DFT results

According to r²SCAN+U, BaIn2UBr8 [P2/m] has a V/N of 41 Å³ per atom.
At the HSE06+D3 level, ScHBr2 [P63/mmc] shows a magnetic moment per atom of 0.0 μB/atom.
At the DFT-r2SCAN level, YSc2MgPd4 [R-3m] shows an unscreened Drude ħω_p of 5.41 eV, a lowest-energy plasmon of 10.94 eV, a localised surface plasmon Q factor (−ε_1/ε_2) for 633 nm light of 0.82, a solar absorptance α_s (opaque) of 35 %, a daylight transmittance of a 10 nm film of 50 % and a hyperbolic bandwidth of 0.00 eV.
At the r²SCAN+rVV10 shifted to the HSE06 gap level, Sn5TeSe4 [I4] shows a n(E ⊥ c) at 589 nm of 5.36 and a c-axis refractive index at 589 nm of 4.36.
According to r²SCAN+rVV10, Hg6As2IBr2 [P-1] has a NN Hg–As separation of 2.48 Å, a NN Hg–Br separation of 2.53 Å and a NN Hg–I separation of 3.08 Å.
At the r²SCAN+U level, Zn2MnSiO4(OH)2 [P21/c] shows a largest sphere-integrated spin magnetic moment of 4.27 μ_B, an average spin splitting within 1 eV below the valence band maximum of 0.016 eV, an average spin splitting in the lowest 1 eV of unoccupied states of 0.009 eV and an E(best non-AM order) − E(best AM order) of 0.0 meV per magnetic atom.
According to r²SCAN+U, Mg6NiO8 [Fm-3m] has an isochoric specific heat capacity (298 K) of 0.803 kJ/(kg K).
According to r²SCAN with spin–orbit coupling, MgCdTe2 [Pm] has a SOC-induced valence-band spin splitting of 0.00 meV, a VB spin-splitting coefficient α of 0.17 eV Å, a conduction-band spin splitting of 0.00 meV and a SOC-induced spin-splitting parameter α (conduction band) of 0.29 eV Å.
At the DFT-r2SCAN level, Fe2CoCuN [P4/mmm] shows a number of electrons in occupied 2p states per N atom of 4.4 and a barycentre of the filled part of the N 2p band referenced to the Fermi energy of -6.95 eV.
According to HSE06+D3(BJ), a neutral Zr interstitial in ZrTaSn2Se8 [P2/m] (36-atom cell, from the pure elements) (remark: doubtful: it includes the strain energy of another functional's geometry) has an E_f of -2.7 eV.
At the DFT-r2SCAN level, Sc3Hf2TiN6 [C2/m] shows a V/N of 11 Å³ per atom.
At the full matrix elements in PBEsol, on HSE06's bands level, BeTe [F-43m] shows a μ_e from full e–ph matrix elements of 600 cm²/(V s) and a μ_p (full-matrix-element calculation) of 780 cm²/(V s).
At the HISS level, a neutral S interstitial in HgZn5S6 [P3m1] (48-atom cell) shows a calculated widest band gap in the vicinity of the Fermi level of 2.780 eV and a calculated ε(lowest unoccupied) − ε(highest occupied) of 2.780 eV.
At the r²SCAN with HSE06 band edges level, an aluminum antisite on the zinc site in ZnAlPSe [R3m] (remark: further charges may be stable) shows a transition level ε(+/−) measured from the VBM of 2.84 eV and a transition level ε(+/−) measured down from the CBM of 0.07 eV.
According to r²SCAN with spin–orbit coupling, holes in InSiTe3 [C2/m] (remark: The undoped crystal's own electrons and holes change the coefficient by 10 μV/K or more up to 10¹⁸ per cm³ at 600 K and up to 10¹⁹ at 900 K, and the second set's often at heavier doping and lower temperature too. Those values, of which some even have their sign reversed, hang on the gap, and on giving electrons and holes the same relaxation time. r2SCAN usually makes a gap too narrow. HSE06 gives these bands a gap of 0.91 eV) has a Seebeck coefficient α for a doping density of 1e+18/cm³ at 900 K of -9 μV K⁻¹, a Seebeck coefficient α for a doping density of 1e+19/cm³ at 900 K of 369 μV K⁻¹, a Seebeck coefficient α for a doping density of 1e+20/cm³ at 900 K of 292 μV K⁻¹ and a Seebeck coefficient α for a doping density of 1e+21/cm³ at 900 K of 123 μV K⁻¹.
According to r²SCAN+rVV10, ScMnInBi3 [P-3m1] has a maximum atomic magnetic moment μ_max of 4.18 μ_B, a μ_0M_s of 0.00 T, an abs(P(E_F)) of 0.00 % and a min(E_non-FM) − E_FM of -210 meV per magnetic atom.
At the r²SCAN with HSE06 band edges level, a hydrogen interstitial defect in La2O2(SO4) [C2/c] (in the growth that favours it most) shows a charge-state +1 formation energy (E_F at the VB maximum) of -1.93 eV and a charge-state -1 formation energy (E_F at the VB maximum) of 6.71 eV.
According to DFT-r2SCAN, KPr(SeO4)2 [P21/c] has a one-dimensional r.m.s. amplitude of vibration of potassium atoms at 298 K of 0.133 Å, a one-dimensional r.m.s. amplitude of vibration of praseodymium atoms at 298 K of 0.083 Å, a one-dimensional r.m.s. amplitude of vibration of selenium atoms at 298 K of 0.087 Å and a one-dimensional r.m.s. amplitude of vibration of oxygen atoms at 298 K of 0.121 Å.
At the DFT-r2SCAN level, Au4Si [C2221] shows a number of electrons in occupied 5d states per Au atom of 9.7, a barycentre of the filled part of the Au 5d band referenced to the Fermi energy of -4.57 eV, a number of electrons in occupied 3p states per Si atom of 3.3 and a barycentre of the filled part of the Si 3p band referenced to the Fermi energy of -4.46 eV.
At the DFT-r2SCAN level, Hf2GeSb [R3m] shows a mean atoms-in-molecules (AIM) basin volume for Hf of 15.6 Å^3, a mean atoms-in-molecules (AIM) basin volume for Ge of 25.6 Å^3 and a mean atoms-in-molecules (AIM) basin volume for Sb of 31.4 Å^3.
At the r²SCAN+rVV10 with HSE06 band edges level, the triclinic HfZrO4(001) [baddeleyite (001)]/MnS(100) interface shows a valence-band offset (HfZrO4 minus MnS) of -2.81 eV and a conduction-band offset (HfZrO4 minus MnS) of -0.26 eV.
At the r²SCAN+rVV10 with HSE06 band edges level, Pm-3m NbIr3(111) on Pnma NdBO3(011) (remark: this method failed a lab check: a barrier's change between two metals on one substrate; 4f levels left out) shows a Φ_Bn of 3.35 eV and a Φ_Bp of 3.07 eV.
According to DFT-r2SCAN, BaGaIrO6 [P312] has an average QTAIM charge of Ba of 1.71 e, an average QTAIM charge of Ga of 1.99 e, an average QTAIM charge of Ir of 2.42 e and an average QTAIM charge of O of -1.02 e.
According to DFT-r2SCAN, Ba3CaPdO6 [R-3c] has a main component V_zz of the EFG tensor at Ba of -12.3 ×10²¹ V/m², an EFG asymmetry parameter η at the Ba site of 0.94, a Ba NQCC (absolute value) of 70.4 MHz, a highest zero-field quadrupole resonance frequency of the Ba nuclei of 40.0 MHz, a main component V_zz of the EFG tensor at Ca of -5.83 ×10²¹ V/m² and an EFG asymmetry parameter η at the Ca site of 0.00.
According to r²SCAN with HSE06 band edges, a missing oxygen atom in Ca11Al14O32 [C2] (site 4c at 0.22 0.3 0.63) (remark: further charges may be stable) has a number of unpaired electrons per defect of charge +2 of 0.00, a number of unpaired electrons per defect of charge +1 of 1 and a number of unpaired electrons per defect of charge 0 of 0.00.
According to r²SCAN+rVV10 shifted to the HSE06 gap, Ba4OSe3 [Pmm2] has an a-axis refractive index at 589 nm of 2.26, an index of refraction along b at a wavelength of 589 nm of 2.28 and a c-axis refractive index at 589 nm of 2.27.
According to DFT-HSE06, InGaPSb [P2221] has a median energy of optical excitations of 4.044 eV.
According to r²SCAN+rVV10, HfTe2(0001) on a ScAlCO(01-12) substrate (remark: this method failed a lab check: work of separation) has a work per unit area to separate the interface into two free surfaces of 0.43 J/m².
At the r²SCAN+rVV10 level, Y5Bi4S [I4/m] shows a main component V_zz of the EFG tensor at Bi of -1.74 ×10²¹ V/m², an EFG asymmetry parameter η at the Bi site of 0.20, a Bi NQCC (absolute value) of 17.7 MHz, a highest zero-field quadrupole resonance frequency of the Bi nuclei of 2.94 MHz, a main component V_zz of the EFG tensor at S of 1.13 ×10²¹ V/m² and an EFG asymmetry parameter η at the S site of 0.00.
At the DFT-r2SCAN level, NiInS2 [Cc] shows a calculated VBM–CBM gap of 0.0 eV.
At the PET-OMat-S (machine-learned potential) level, NaAsS2 [R-3m] shows a ΔE_f of -0.5 eV atom⁻¹.
According to DFT-r2SCAN, CsRb4Zn3F12 [Im-3m] has a μ_0M_s of 0.034 T and a P(E_F) of -86 %.